Formula & Space group & Method & Result \\
\hline
Hf3V2Sn3 & P63/mcm & DFT-PBE & unit cell volume 314.6 Å³; number of formula units Z 2 \\
tetragonal GdAgOS & P4/nmm, #129 & DFT-HSE06 & volume of the conventional unit cell 140.2 Å³; number of atoms in the cell 8; volume per atom 17.53 Å³ \\
trigonal potassium lithium sulfate & - & r2SCAN+rVV10 & cell volume V 192.8 Å³; number of formula units Z 2; volume per atom 13.77 Å³ \\
tetragonal U$_2$SbTe & P4/mmm, #123 & DFT-PBE & unit cell volume 105.3 Å³; number of formula units Z 1; volume per atom 26.32 Å³ \\
ScB7N8 & Cm & GFN1-xTB (tight binding) & volume of the unit cell (32 atoms) 290.2 Å³ \\
Hf4SnGe & P4/mcc & SevenNet-0 (machine-learned potential) & conventional cell volume 253.1 Å³; number of formula units Z 2 \\
MgHg4Se3Te2 & R3m & DFT-PBEsol & unit cell volume (hexagonal axes) 921.2 Å³; number of formula units Z 3; volume per atom 30.71 Å³ \\
spinel zirconium(IV) nitride & - & PET-MAD-S 1.6 (machine-learned potential) & unit cell volume 758.9 Å³; number of atoms in the cell 56; volume per atom 13.55 Å³ \\